Calculated properties

r2SCAN+U+rVV10 predicts that Fe2ICl6 (space group C2/c) has a mean net atomic charge of Fe from Bader analysis of 1.59 e, a mean net atomic charge of I from Bader analysis of 0.05 e and a mean net atomic charge of Cl from Bader analysis of -0.54 e.

r2SCAN meta-GGA predicts that Ce3N2Te2 (space group C2/m) has a mean net atomic charge of Ce from Bader analysis of 1.84 e, a mean net atomic charge of N from Bader analysis of -1.59 e and a mean net atomic charge of Te from Bader analysis of -1.17 e.

r2SCAN meta-GGA gives Ga3InSr (space group Cmcm) a mean net atomic charge of Sr from Bader analysis of 1.36 e, a mean net atomic charge of In from Bader analysis of 0.11 e and a mean net atomic charge of Ga from Bader analysis of -0.49 e.

r2SCAN+rVV10 predicts that NaLiBa2Cl6 (space group P21/c) has a mean net atomic charge of Na from Bader analysis of 0.87 e, a mean net atomic charge of Li from Bader analysis of 0.91 e, a mean net atomic charge of Ba from Bader analysis of 1.62 e and a mean net atomic charge of Cl from Bader analysis of -0.84 e.